formula  space group  functional  result
Ti2VO10P2  No. 14  r2SCAN+U  net magnetic moment μ 0.00 μB/atom
Al4Au3La2Ge  No. 115  r2SCAN  interband ε2 at 3 eV 13; interband ε2 at 5 eV 8.0
YbIn2  P63/mmc  r2SCAN  modulus of rigidity 32.8 GPa; elastic modulus 80.6 GPa; Poisson's coefficient ν 0.23; mass per unit volume 8.52 g/cc; modulus of hydrostatic compression 48.4 GPa; elastic anisotropy index Aᵁ 0.38
CuPt2ScO6  P-1  r2SCAN  volume 11.3 Å^3/atom